DFT results

We ran r²SCAN+rVV10 on β-WP2(010)/rhombohedral B6As(10-11) and found that its shortest interfacial contact distance is 1.88 angstrom and its interface dipole is -0.34 eV.
We ran DFT (r2SCAN) on Pt6AuAl [P4/mmm] and found that its total DOS at the Fermi energy calculated with SOC is 0.93 per eV per atom.
When MnS4Ti2 [No. 160] is calculated with DFT (r2SCAN), the enthalpy of formation is -1.5 eV atom⁻¹.
We ran DFT (r2SCAN) on Sr3Ag4Sn2 [C2/m] and found that its Sr 4d PDOS at EF (states/eV/Sr atom) is 0.62, its Ag 4d PDOS at EF (states/eV/Ag atom) is 0.063, its Sn 5s PDOS at EF (states/eV/Sn atom) is 0.031 and its Sn 5p PDOS at EF (states/eV/Sn atom) is 1.06.
When Ni_Si in AsBePSi [No. 9] is calculated with r²SCAN, against HSE06's band edges, the donor ionization energy ΔED from the conduction band edge is 1.49 eV, the acceptor ionization energy is 0.63 eV and the depth ΔE of the deepest defect level from the closer of Ec and Ev is 0.63 eV.
When MoSe8V2 [No. 35] is calculated with LAK (remark: doubtful: it includes the strain energy of another functional's geometry), the enthalpy of formation is -0.3 eV atom⁻¹.
When Sc6CoRh5 [Cmmm] is calculated with DFT (r2SCAN), the shear modulus μ is 64.5 GPa, the Young's modulus is 168 GPa, the ν is 0.30, the density ρ is 7.11 g cm⁻³, the hydrostatic bulk modulus is 141 GPa and the elastic anisotropy (universal index) is 0.05.
When InMg3Sc [No. 160] is calculated with DFT (r2SCAN), the ρλ along the worst axis is 16.5 ×10⁻¹⁶ Ω m².
When AgMg12Sc3 [No. 123] is calculated with DFT (r2SCAN) (remark: metallic, and in good metals electrons carry most of the heat), the B/G ratio is 1.97, the P-wave velocity VP is 5.57 km/s, the transverse wave speed cT is 3.07 km/s, the average sound velocity is 3.42 km/s, the Debye characteristic temperature is 362 K and the κ_min is 0.83 W m-1 K-1.
We ran hybrid DFT (HSE06) on C_S–F_S in 2H-moly disulfide (remark: at or just beyond a band edge in HSE06) and found that its (0/+) level relative to the valence band maximum is -0.05 eV, its (0/+) level's depth below the conduction band minimum is 1.49 eV, its (3-/2-) level relative to the valence band maximum is 1.48 eV and its (3-/2-) level's depth below the conduction band minimum is -0.04 eV.
When Ba3AlSn2 [Pnma] is calculated with DFT (r2SCAN), the enthalpy of formation is -0.7 eV atom⁻¹.
We ran r²SCAN+U on Rb4BaPu3O12 [R-3] and found that its Pu–O nearest-neighbor distance is 1.88 angstrom, its Ba–O nearest-neighbor distance is 2.54 angstrom and its Rb–O nearest-neighbor distance is 3.09 angstrom.
When GaC4N2H4Cl3 [No. 15] is calculated with r²SCAN+rVV10, the highest lattice vibrational frequency is 3208 cm^-1, the average phonon wavenumber is 884 cm^-1, the Debye temperature θD from the average phonon frequency is 1695 K, the largest phonon DOS gap is 1551 cm^-1, the ZPE is 164.4 meV atom⁻¹ and the specific heat cv at 298 K is 0.687 kJ/(kg K).
When MgO3Zn2 [No. 119] is calculated with SevenNet-l3i5 (machine-learned potential), the V/N is 12 Å³/atom.
We ran DFT (r2SCAN) on Ag2F6GaPd [No. 2] and found that its zz component of the Ag electric-field-gradient tensor in its principal axis system is -4.83 ×10²¹ V/m², its Ag-site field-gradient asymmetry parameter is 0.66, its zz component of the Ga electric-field-gradient tensor in its principal axis system is -3.73 ×10²¹ V/m², its Ga-site field-gradient asymmetry parameter is 0.82, its size of the Ga NMR quadrupolar coupling CQ is 15.4 MHz and its frequency of the uppermost Ga NQR line is 8.54 MHz.
We ran DFT (r2SCAN) on NbRuTa14 [No. 65] and found that its ρλ along the worst axis is 12.4 ×10⁻¹⁶ Ω m².
We ran PET-OMAD-S (machine-learned potential) on AlCaGa2Zn [No. 119] (biaxial ε∥ = -1.5%, (001) plane) and found that its strain energy is 3.186 meV atom⁻¹ and its average in-plane stress (tensile positive) is -1.868 GPa.
When AsTe3Zr3 [No. 11] is calculated with r²SCAN+rVV10 (remark: metallic, and in good metals electrons carry most of the heat), the B/G ratio is 1.53, the P-wave velocity VP is 4.14 km/s, the transverse wave speed cT is 2.45 km/s, the average sound velocity is 2.71 km/s, the Debye characteristic temperature is 273 K and the κ_min is 0.57 W m-1 K-1.
When ordered RbBr0.5Cl2.5 [No. 31] is calculated with r²SCAN+rVV10, the shear modulus μ is 6 GPa and the Young's modulus is 16 GPa.
When interstitial Ti in alpha-TiNI [Pmmn] is calculated with hybrid DFT (HSE06) (remark: further charges may be stable), the (0/+) level relative to the valence band maximum is 0.55 eV and the (0/+) level's depth below the conduction band minimum is 0.00 eV.
When Rh2CuGa [Fm-3m] is calculated with DFT (PBEsol), the V/N is 13 Å³/atom.
We ran DFT (r2SCAN) on Al2B28In [No. 1] and found that its elastic constant C45 is 9.2 GPa, its elastic constant C46 is -10.4 GPa and its elastic constant C56 is -9.6 GPa.
We ran DFT (r2SCAN) on Al8Fe2La [No. 55] and found that its net spin moment is 0.0 μB per atom.
We ran DFT (r2SCAN) on Cu2GeMnS4 [No. 121] (600 K) and found that its median phonon MFP for thermal transport is 51 nm, its median group velocity vg of the heat carriers is 2.5 km/s and its median τph (heat carriers) is 19 ps.
We ran SevenNet-0 (machine-learned potential) on HfSc2Se4 [No. 65] (same cell size and shape as Sc2HfS4) and found that its lowest optical-branch frequency at the BZ center (negative for an imaginary mode) is 59.38 cm^-1.
When ferroelectric sodium nitrite is calculated with DFT (r2SCAN) (remark: signs depend on the cell's orientation), the second-order non-linear optical coefficient d32 is 3.96 pm/V, the second-order non-linear optical coefficient d33 is 2.44 pm/V and the second-order non-linear optical coefficient d31 is 0.60 pm/V.
We ran r²SCAN+rVV10 on C8H16O4 [No. 79] and found that its mh (∥ ab) is 14 m_e and its mh* (∥ c) is 0.69 m_e.
When bilayer Ta2Se3 is calculated with r²SCAN+rVV10 (remark: this method failed a lab check: work of separation), the reversible work of separation per unit interface area is 0.331 J m⁻².
When C6H20Cl2N4O4S [C2/c] is calculated with r²SCAN+rVV10, the DOS effective mass md* of the conduction band is 2.0 m_e, the effective DOS Nc (T = 300 K) is 7.1e+19 per cm³, the energy offset of the second conduction band from the first is 0.29 eV, the hole density-of-states effective mass is 25 m_e, the effective DOS Nv (T = 300 K) is 3.1e+21 per cm³ and the splitting of the top two valence bands is 0.00 eV.
We ran DFT (r2SCAN) on CrMn3O6 [No. 206] and found that its density ρ is 5.05 g cm⁻³, its decomposition energy (negative if stable) is -18 meV atom⁻¹ and its cohesive energy is 5.21 eV atom⁻¹.
We ran r²SCAN+rVV10 on CaCl6Hg2 [No. 2] and found that its computed smallest direct gap including spin–orbit coupling (SOC) is 3.09 eV.
When K2NaNpF6 [P21/c] is calculated with r²SCAN+U, the E_above_hull is 67 meV atom⁻¹ and the density ρ is 4.31 g cm⁻³.